{"compound": "orthorhombic GeS₂Tl", "space_group": "Pnma", "system": "Cl at the S position (Cl_S), site 4c at 0.01 0.25 0.92", "method": "r2SCAN+rVV10 with HSE06 band edges", "transition level above valence band (+1/-1) [eV]": 1.22, "transition level below conduction band (+1/-1) [eV]": 0.89}